Computed values

Ta3Nb4Sn (P4/mmm); r2SCAN; real part of the dielectric constant at a wavelength of 633 nm -4.1; imaginary part of the relative permittivity at 633 nm 20
Ba3Ag4Zn2 (C2/m); r2SCAN; real part of the dielectric constant at a wavelength of 633 nm -9.1; imaginary part of the relative permittivity at 633 nm 11
L21 Pd2SnTb; r2SCAN; real part of the dielectric constant at a wavelength of 633 nm -4.6; imaginary part of the relative permittivity at 633 nm 12
Ca2Pt3Sn (R-3m); r2SCAN; real part of the dielectric constant at a wavelength of 633 nm -9.7; imaginary part of the relative permittivity at 633 nm 15
cubic YZn2 (Fd-3m, #227); r2SCAN; real part of the dielectric constant at a wavelength of 633 nm -11; imaginary part of the relative permittivity at 633 nm 13
tetragonal HfRu2Zr (P4/mmm, #123); r2SCAN; real part of the dielectric constant at a wavelength of 633 nm 5.8; imaginary part of the relative permittivity at 633 nm 24
cubic Nb3Ti (Fm-3m, #225); r2SCAN; real part of the dielectric constant at a wavelength of 633 nm -4.0; imaginary part of the relative permittivity at 633 nm 16
orthorhombic Ga3La2Si (Fmmm, #69); r2SCAN; real part of the dielectric constant at a wavelength of 633 nm -4.1; imaginary part of the relative permittivity at 633 nm 19
Ti3Nb2MoB4 (Amm2); r2SCAN; real part of the dielectric constant at a wavelength of 633 nm 5.8; imaginary part of the relative permittivity at 633 nm 27
tetragonal Ge2LaRu2 (I4/mmm, #139); r2SCAN; real part of the dielectric constant at a wavelength of 633 nm 6.6; imaginary part of the relative permittivity at 633 nm 18
Ac4ThP5 (I4/m); r2SCAN+rVV10; real part of the dielectric constant at a wavelength of 633 nm 9.3; imaginary part of the relative permittivity at 633 nm 6.3
Rh2GaAl8 (C2/m); r2SCAN; real part of the dielectric constant at a wavelength of 633 nm 4.0; imaginary part of the relative permittivity at 633 nm 35
LaInGa (P3m1); r2SCAN; real part of the dielectric constant at a wavelength of 633 nm 5.5; imaginary part of the relative permittivity at 633 nm 15
La2PdCu3Sb4 (P-4m2); r2SCAN; real part of the dielectric constant at a wavelength of 633 nm 0.54; imaginary part of the relative permittivity at 633 nm 21
orthorhombic AsBa2GaGe (Pmmn, #59); r2SCAN+rVV10; real part of the dielectric constant at a wavelength of 633 nm 12; imaginary part of the relative permittivity at 633 nm 10
VMn2Ru3 (P4/mmm); r2SCAN; real part of the dielectric constant at a wavelength of 633 nm 7.9; imaginary part of the relative permittivity at 633 nm 41